Calculated properties

Calculations on MgGa10O16 in R3m (temperature: 300) with Boltzmann equation in the hybrid HSE06 yield a HSE06-BTE ⟨κl⟩ at 300 K of 12.49 W/m-K, a phonon thermal conductivity κph in the direction where it is lowest, from the Boltzmann equation with HSE06 at 300 K of 12.18 W/m-K, a κL,max/κL,min at 300 K (HSE06, BTE) of 1.08 and an avg. phonon linewidth/frequency (300 K, BTE, HSE06) of 1.73 %.